compound	symmetry	theory	result
KAlTe₂	#140	r²SCAN+rVV10	computed direct gap E_g^dir 2.18 eV; computed SOC-corrected band gap 1.94 eV
Ba3Sb2	P-3m1	HSE	computed direct gap E_g^dir 1.06 eV; computed SOC-corrected band gap 0.61 eV; computed minimum direct band gap with spin-orbit coupling 1.01 eV